DFT results

Within Boltzmann equation in the hybrid HSE06, WMoO4 (P-1) (remark: without scattering by spins) is found to have a κL,max/κL,min at 300 K (HSE06, BTE) of 1.44, a HSE06 lattice thermal conductivity along the least conductive direction at 300 K of 28.74 W/m-K and an average lattice thermal conductivity at 300 K from the Boltzmann transport equation (HSE06) of 33.56 W/m-K.